Q: What does r2SCAN give for Ca2NiRh3Ge4 (P-4m2)?
A: The Ni 3d orbital occupancy per atom is 8.9, the mean energy of the filled nickel 3d states measured from the Fermi level is -2.12 eV, the Rh 4d orbital occupancy per atom is 8.5, the mean energy of the filled rhodium 4d states measured from the Fermi level is -2.93 eV, the Ge 4s orbital occupancy per atom is 1.5 and the mean energy of the filled germanium 4s states measured from the Fermi level is -9.24 eV.

Task: estimate the r2SCAN+U result for Ge2MoO6 (C2/c).
Answer: O 2p orbital occupancy per atom 5.0 and occupied O 2p band center relative to the valence band maximum -3.89 eV

Q: What does r2SCAN give for Pd2ScF8 (C2/m)?
A: The Pd 4d orbital occupancy per atom is 8.1, the mean energy of the filled palladium 4d states measured from the Fermi level is -2.66 eV, the Sc 3d orbital occupancy per atom is 1.0, the mean energy of the filled scandium 3d states measured from the Fermi level is -5.38 eV, the F 2p orbital occupancy per atom is 5.6 and the mean energy of the filled fluorine 2p states measured from the Fermi level is -4.74 eV.

Task: estimate the r2SCAN result for Mg5PtAu2 intermetallic (Pbam).
Answer: Pt 5d orbital occupancy per atom 9.5, mean energy of the filled platinum 5d states measured from the Fermi level -3.27 eV, Au 5d orbital occupancy per atom 9.8 and mean energy of the filled gold 5d states measured from the Fermi level -5.13 eV

Task: estimate the r2SCAN+rVV10 result for La6SiTe5 (C2/m).
Answer: La 5d orbital occupancy per atom 2.1, La 4f orbital occupancy per atom 0.2, mean energy of the filled lanthanum 4f states measured from the Fermi level -2.11 eV, Si 3p orbital occupancy per atom 3.0, mean energy of the filled silicon 3p states measured from the Fermi level -1.68 eV and Te 5s orbital occupancy per atom 1.6

Task: estimate the r2SCAN+U result for the barium chromium oxide Ba2Cr7O14 (R-3m).
Answer: Ba 5p orbital occupancy per atom 5.9, mean energy of the filled barium 5p states measured from the Fermi level -11.97 eV, Cr 3d orbital occupancy per atom 4.0, mean energy of the filled chromium 3d states measured from the Fermi level -3.28 eV, O 2p orbital occupancy per atom 5.0 and mean energy of the filled oxygen 2p states measured from the Fermi level -4.09 eV

Q: What does r2SCAN give for ZnSnAsP (Cc)?
A: The Zn 3d orbital occupancy per atom is 10, the occupied Zn 3d band center relative to the valence band maximum is -6.97 eV, the Sn 5s orbital occupancy per atom is 1.3, the occupied Sn 5s band center relative to the valence band maximum is -8.27 eV, the Sn 5p orbital occupancy per atom is 2.2 and the As 4s orbital occupancy per atom is 1.7.

Q: What does r2SCAN give for NSbTi2V (Cmcm)?
A: The Ti 3d orbital occupancy per atom is 2.9, the mean energy of the filled titanium 3d states measured from the Fermi level is -2.28 eV, the V 3d orbital occupancy per atom is 3.8, the mean energy of the filled vanadium 3d states measured from the Fermi level is -1.91 eV, the Sb 5s orbital occupancy per atom is 1.6 and the mean energy of the filled antimony 5s states measured from the Fermi level is -10.71 eV.

Task: estimate the r2SCAN result for the barium bismuth zirconium oxide Ba8Bi4Zr3O24 (I4/mmm).
Answer: Zr 4d orbital occupancy per atom 1.9, occupied Zr 4d band center relative to the valence band maximum -2.77 eV, O 2p orbital occupancy per atom 5.1 and occupied O 2p band center relative to the valence band maximum -1.55 eV

Q: What does r2SCAN give for CrMnIrGe (F-43m)?
A: The Ge 4s orbital occupancy per atom is 1.4, the mean energy of the filled germanium 4s states measured from the Fermi level is -10.68 eV, the Ge 4p orbital occupancy per atom is 3.1 and the mean energy of the filled germanium 4p states measured from the Fermi level is -5.39 eV.

Q: What does r2SCAN+rVV10 give for the lanthanum zinc antimonide La6ZnSb2 (P-62m)?
A: The La 5d orbital occupancy per atom is 2.3, the mean energy of the filled lanthanum 5d states measured from the Fermi level is -1.48 eV, the La 4f orbital occupancy per atom is 0.1, the mean energy of the filled lanthanum 4f states measured from the Fermi level is -1.18 eV, the Zn 3d orbital occupancy per atom is 9.9 and the mean energy of the filled zinc 3d states measured from the Fermi level is -6.95 eV.

Task: estimate the r2SCAN result for AlGa2Ge2IrSc3 (Amm2).
Answer: Ga 4p orbital occupancy per atom 2.3, mean energy of the filled gallium 4p states measured from the Fermi level -4.28 eV, Al 3p orbital occupancy per atom 2.2, mean energy of the filled aluminum 3p states measured from the Fermi level -4.42 eV, Ge 4s orbital occupancy per atom 1.3 and mean energy of the filled germanium 4s states measured from the Fermi level -9.55 eV

Task: estimate the r2SCAN result for Y2MnCu3Ga4 (P-4m2).
Answer: Ga 4s orbital occupancy per atom 1.2, mean energy of the filled gallium 4s states measured from the Fermi level -6.65 eV, Ga 4p orbital occupancy per atom 2.6 and mean energy of the filled gallium 4p states measured from the Fermi level -2.70 eV

Task: estimate the r2SCAN result for NbMnRuSn intermetallic (F-43m).
Answer: Sn 5s orbital occupancy per atom 1.3, mean energy of the filled tin 5s states measured from the Fermi level -9.19 eV, Sn 5p orbital occupancy per atom 3.0 and mean energy of the filled tin 5p states measured from the Fermi level -4.30 eV

Task: estimate the r2SCAN result for the cobalt indium arsenide CoInAs (Pmn21).
Answer: Co 3d orbital occupancy per atom 8.0, mean energy of the filled cobalt 3d states measured from the Fermi level -2.02 eV, In 5s orbital occupancy per atom 1.3, mean energy of the filled indium 5s states measured from the Fermi level -5.15 eV, In 5p orbital occupancy per atom 1.8 and As 4s orbital occupancy per atom 1.7

Task: estimate the r2SCAN result for the rubidium potassium copper fluoride Rb4KCu3F12 (I4/mmm).
Answer: Rb 4p orbital occupancy per atom 6.0, occupied Rb 4p band center relative to the valence band maximum -8.59 eV, K 3p orbital occupancy per atom 5.9, occupied K 3p band center relative to the valence band maximum -11.00 eV, Cu 3d orbital occupancy per atom 9.0 and occupied Cu 3d band center relative to the valence band maximum -2.61 eV